DFT results

* Sr3Ir4Zn2 [C2/m]: DFT-r2SCAN μ$_{0M}$ 0.064 T, Fermi-level spin polarization -42 %
* NiCoAsO$_{6}$(0001) slab [P$\bar{3}$1c, No. 163], top layer 3 O, then CoAs and, on the other side, top layer Ni, then 3 O: DFT-r2SCAN mean E$_{surf}$ 1.07 J/m², mean tensile surface stress averaged over in-plane directions -1.6 N/m
* Ti$_{8}$Ta$_{5}$N$_{15}$ [P$\bar{1}$, No. 2]: DFT-r2SCAN density 8.57 g/cm3, cohesive energy 6.97 eV per atom, total density of states (TDOS) at E$_{F}$ 0.24 per eV per atom
* Sc2FeSnSi [C2/m]: DFT-r2SCAN 3d-projected local density of states at the Fermi level per eV per scandium atom 0.60, 3d-projected local density of states at the Fermi level per eV per iron atom 0.69, 5s-projected local density of states at the Fermi level per eV per tin atom 0.012, 5p-projected local density of states at the Fermi level per eV per tin atom 0.16, 3p-projected local density of states at the Fermi level per eV per silicon atom 0.12